DFT results

| Compound | Space group | Theory | Result |
|---|---|---|---|
| Lu2ZrO5 | Cmc21 | r2SCAN, quasi-harmonic to first order, at constant pressure, with the electrons' part, if any | heat capacity at constant pressure at 300 K (r2SCAN) 158.4 J/(mol K) |
| YMg5Ag2 | Immm, No. 71 | DFT (r2SCAN) | convex hull distance ΔE_hull 25 meV/atom; cohesive energy (E_coh) 2.45 eV atom⁻¹; DOS at E_F 0.46 per eV per atom; γ_band 8.64 mJ/(mol K²); ρ 4.02 g/cc |